Calculations on ScB3N4 (space group P-43m) with CHGNet 0.3.0+D3(BJ) (machine-learned potential) yield a unit-cell volume (8 atoms) of 62.72 Å³ and a volume per atom of 7.840 Å³.

Calculations on GaPOTeSe2 (space group P1) with SevenNet-l3i5 (machine-learned potential) yield a unit-cell volume (6 atoms) of 165.2 Å³.

With PBE, we obtain for Na2CoO3 (space group Cmc21) a unit-cell volume of 349.4 Å³ and a number of atoms in the cell of 24.

With SCAN, we obtain for Nb3W5 (space group Im-3m) a unit-cell volume of 261.4 Å³ and a number of formula units Z of 2.

With PBE, we obtain for Zr2TaNbN4 (space group P-6m2) a unit-cell volume of 90.92 Å³ and a number of formula units Z of 1.

With r2SCAN, we obtain for wurtzite-derived beta-CuGaO2 a unit-cell volume of 188.3 Å³ and a number of formula units Z of 4.

With PBE, we obtain for Lu2O3 (space group R-3c) a unit-cell volume (hexagonal axes, 30 atoms) of 418.2 Å³.

With PBEsol, we obtain for Nb3Mo2Co (space group P4/mmm) a unit-cell volume (6 atoms) of 93.17 Å³ and a volume per atom of 15.53 Å³.

With r2SCAN, we obtain for VRu2MoN4 (space group P3m1) a unit-cell volume of 78.18 Å³ and a number of atoms in the cell of 8.

With PBEsol, we obtain for PdSb2 (space group C2/c) a unit-cell volume of 296.4 Å³ and a number of atoms in the cell of 12.

With PET-OMAD-S (machine-learned potential), we obtain for MoRuGe2 (space group P21) a unit-cell volume (Z = 2) of 116.5 Å³.

Calculations on Mn2Pd6B (space group P4/mmm) with r2SCAN yield a unit-cell volume (Z = 1) of 129.3 Å³.